When Y2CuInS4 [Cmcm] is calculated with HSE06 + SOC, the thermoelectric power of the undoped crystal parallel to the a axis at 900 K is -349 μV/K, the Sb (undoped, 900 K) is 152 μV/K and the c-axis Seebeck coefficient αc (undoped, T = 900 K) is 727 μV/K. When InSnSe3 [No. 2] is calculated with HSE06 + SOC, the intrinsic Seebeck coefficient at 300 K is 3 μV/K, the intrinsic Seebeck coefficient at 600 K is 4 μV/K and the intrinsic Seebeck coefficient at 900 K is 4 μV/K. When zuktamrurite (iron diphosphide) is calculated with HSE06 + SOC, the thermoelectric power of the undoped crystal parallel to the a axis at 900 K is -241 μV/K, the Sb (undoped, 900 K) is 844 μV/K and the c-axis Seebeck coefficient αc (undoped, T = 900 K) is -429 μV/K. We ran HSE06 + SOC on BaAg2GeSe4 [No. 23] and found that its intrinsic Seebeck coefficient at 600 K is 9 μV/K and its intrinsic Seebeck coefficient at 900 K is -4 μV/K. We ran r2SCAN + SOC on SrPt4As6 [C2/c] (remark: The undoped crystal's own electrons and holes change the coefficient by 10 μV/K or more up to 10¹⁹ per cm³ at 600 K and up to 10²⁰ at 900 K, and the second set's often at heavier doping and lower temperature too. Those values, of which some even have their sign reversed, hang on the gap, and on giving electrons and holes the same relaxation time. r2SCAN usually makes a gap too narrow. HSE06 gives these bands a gap of 0.49 eV) and found that its Seebeck coefficient along the most conductive principal axis at 300 K without doping is -425 μV/K, its Seebeck coefficient along the most conductive principal axis at 600 K without doping is -239 μV/K, its Seebeck coefficient along the most conductive principal axis at 900 K without doping is -183 μV/K, its intrinsic Seebeck coefficient along the second most conductive axis at 300 K is 5 μV/K, its intrinsic Seebeck coefficient along the second most conductive axis at 600 K is 20 μV/K and its intrinsic Seebeck coefficient along the second most conductive axis at 900 K is 7 μV/K. We ran r2SCAN + SOC on AlGeTe [No. 166] (remark: The undoped crystal's own electrons and holes change the coefficient by 10 μV/K or more up to 10¹⁸ per cm³ at 900 K, and the second set's often at heavier doping and lower temperature too. Those values hang on the gap, and on giving electrons and holes the same relaxation time. r2SCAN usually makes a gap too narrow. HSE06 gives these bands a gap of 1.19 eV) and found that its intrinsic Seebeck coefficient at 600 K is -399 μV/K and its intrinsic Seebeck coefficient at 900 K is -236 μV/K. We ran HSE06 + SOC on MgB2C2 [No. 64] and found that its thermoelectric power of the undoped crystal parallel to the a axis at 900 K is -297 μV/K, its Sb (undoped, 900 K) is 308 μV/K and its c-axis Seebeck coefficient αc (undoped, T = 900 K) is -71 μV/K. When Cu2SiSe3 [Cmc21] is calculated with r2SCAN + SOC (remark: The undoped crystal's own electrons and holes change the coefficient by 10 μV/K or more up to 10¹⁸ per cm³ at 900 K, and the second set's often at heavier doping and lower temperature too. Those values hang on the gap, and on giving electrons and holes the same relaxation time. r2SCAN usually makes a gap too narrow. HSE06 gives these bands a gap of 1.68 eV), the thermoelectric power of the undoped crystal parallel to the a axis at 600 K is -413 μV/K, the thermoelectric power of the undoped crystal parallel to the a axis at 900 K is -289 μV/K, the Sb (undoped, 600 K) is -381 μV/K, the Sb (undoped, 900 K) is -221 μV/K, the c-axis Seebeck coefficient αc (undoped, T = 600 K) is -552 μV/K and the c-axis Seebeck coefficient αc (undoped, T = 900 K) is -319 μV/K. When c-zirconium(IV) nitride is calculated with r2SCAN + SOC (remark: The undoped crystal's own electrons and holes change the coefficient by 10 μV/K or more up to 10¹⁸ per cm³ at 900 K, and the second set's often at heavier doping and lower temperature too. Those values hang on the gap, and on giving electrons and holes the same relaxation time. r2SCAN usually makes a gap too narrow. HSE06 gives these bands a gap of 1.53 eV), the intrinsic Seebeck coefficient at 600 K is -284 μV/K and the intrinsic Seebeck coefficient at 900 K is -183 μV/K. We ran HSE06 + SOC on Tl2PbZrS4 [No. 15] and found that its Seebeck coefficient along the most conductive principal axis at 600 K without doping is 64 μV/K, its Seebeck coefficient along the most conductive principal axis at 900 K without doping is 40 μV/K, its intrinsic Seebeck coefficient along the second most conductive axis at 600 K is -182 μV/K, its intrinsic Seebeck coefficient along the second most conductive axis at 900 K is -128 μV/K, its zero-doping Seebeck coefficient at 600 K in the third most conductive principal direction is -100 μV/K and its zero-doping Seebeck coefficient at 900 K in the third most conductive principal direction is -87 μV/K. When MgHgTe2 [R3m] is calculated with r2SCAN + SOC (remark: The undoped crystal's own electrons and holes change the coefficient by 10 μV/K or more up to 10¹⁸ per cm³ at 600 K and up to 10¹⁹ at 900 K, and the second set's often at heavier doping and lower temperature too. Those values, of which some even have their sign reversed, hang on the gap, and on giving electrons and holes the same relaxation time. r2SCAN usually makes a gap too narrow. HSE06 gives these bands a gap of 0.74 eV), the intrinsic Seebeck coefficient at 300 K is -458 μV/K, the intrinsic Seebeck coefficient at 600 K is -261 μV/K and the intrinsic Seebeck coefficient at 900 K is -182 μV/K. We ran HSE06 + SOC on BaAl2As2 [P21/c] and found that its Seebeck coefficient along the most conductive principal axis at 900 K without doping is -232 μV/K, its intrinsic Seebeck coefficient along the second most conductive axis at 900 K is -155 μV/K and its zero-doping Seebeck coefficient at 900 K in the third most conductive principal direction is -74 μV/K. We ran r2SCAN + SOC on Ga2GeTe [No. 122] (remark: The undoped crystal's own electrons and holes change the coefficient by 10 μV/K or more up to 10¹⁸ per cm³ at 900 K, and the second set's often at heavier doping and lower temperature too. Those values hang on the gap, and on giving electrons and holes the same relaxation time. r2SCAN usually makes a gap too narrow. HSE06 gives these bands a gap of 1.00 eV) and found that its thermoelectric power of the undoped crystal parallel to the a axis at 600 K is -403 μV/K, its thermoelectric power of the undoped crystal parallel to the a axis at 900 K is -286 μV/K, its c-axis Seebeck coefficient αc (undoped, T = 600 K) is -412 μV/K and its c-axis Seebeck coefficient αc (undoped, T = 900 K) is -291 μV/K. When alpha-AgGaO2 [R-3m] is calculated with r2SCAN + SOC (remark: The undoped crystal's own electrons and holes change the coefficient by 10 μV/K or more up to 10¹⁸ per cm³ at 900 K, and the second set's often at heavier doping and lower temperature too. Those values hang on the gap, and on giving electrons and holes the same relaxation time. r2SCAN usually makes a gap too narrow. HSE06 gives these bands a gap of 2.01 eV), the thermoelectric power of the undoped crystal parallel to the a axis at 600 K is -249 μV/K, the thermoelectric power of the undoped crystal parallel to the a axis at 900 K is -140 μV/K, the c-axis Seebeck coefficient αc (undoped, T = 600 K) is -600 μV/K and the c-axis Seebeck coefficient αc (undoped, T = 900 K) is -422 μV/K. When CdIn4P4S [No. 160] is calculated with HSE06 + SOC, the intrinsic Seebeck coefficient at 900 K is -548 μV/K. We ran r2SCAN + SOC on thallium indium disulfide-III (remark: The undoped crystal's own electrons and holes change the coefficient by 10 μV/K or more up to 10¹⁸ per cm³ at 600 K and up to 10¹⁹ at 900 K, and the second set's often at heavier doping and lower temperature too. Those values hang on the gap, and on giving electrons and holes the same relaxation time. r2SCAN usually makes a gap too narrow. HSE06 gives these bands a gap of 0.82 eV) and found that its intrinsic Seebeck coefficient at 600 K is -55 μV/K. We ran r2SCAN + SOC on YCu2InO4 [P-3m1] (remark: The undoped crystal's own electrons and holes change the coefficient by 10 μV/K or more up to 10¹⁸ per cm³ at 600 K and up to 10¹⁹ at 900 K, and the second set's often at heavier doping and lower temperature too. Those values, of which some even have their sign reversed, hang on the gap, and on giving electrons and holes the same relaxation time. r2SCAN usually makes a gap too narrow. HSE06 gives these bands a gap of 1.89 eV) and found that its thermoelectric power of the undoped crystal parallel to the a axis at 600 K is -472 μV/K, its thermoelectric power of the undoped crystal parallel to the a axis at 900 K is -311 μV/K, its c-axis Seebeck coefficient αc (undoped, T = 600 K) is -614 μV/K and its c-axis Seebeck coefficient αc (undoped, T = 900 K) is -369 μV/K. We ran HSE06 + SOC on ZrCuSiAs-type LaZnAsO and found that its intrinsic Seebeck coefficient at 600 K is -402 μV/K and its intrinsic Seebeck coefficient at 900 K is -250 μV/K. We ran HSE06 + SOC on Sr2Zn2O2TeS [No. 156] and found that its intrinsic Seebeck coefficient at 900 K is -99 μV/K. When K2SrCdSb2 [Pmc21] is calculated with r2SCAN + SOC (remark: The undoped crystal's own electrons and holes change the coefficient by 10 μV/K or more up to 10¹⁸ per cm³ at 600 K and up to 10¹⁹ at 900 K, and the second set's often at heavier doping and lower temperature too. Those values hang on the gap, and on giving electrons and holes the same relaxation time. r2SCAN usually makes a gap too narrow. HSE06 gives these bands a gap of 0.73 eV), the thermoelectric power of the undoped crystal parallel to the a axis at 300 K is -555 μV/K, the thermoelectric power of the undoped crystal parallel to the a axis at 600 K is -307 μV/K, the thermoelectric power of the undoped crystal parallel to the a axis at 900 K is -230 μV/K, the Sb (undoped, 300 K) is -908 μV/K, the Sb (undoped, 600 K) is -512 μV/K and the Sb (undoped, 900 K) is -364 μV/K. When CsLaCdTe3 [No. 63] is calculated with r2SCAN + SOC, the Sb (undoped, 900 K) is 539 μV/K and the c-axis Seebeck coefficient αc (undoped, T = 900 K) is -304 μV/K. When zirconium pentatelluride [No. 63] is calculated with HSE06 + SOC, the intrinsic Seebeck coefficient at 300 K is -96 μV/K, the intrinsic Seebeck coefficient at 600 K is -83 μV/K and the intrinsic Seebeck coefficient at 900 K is -51 μV/K.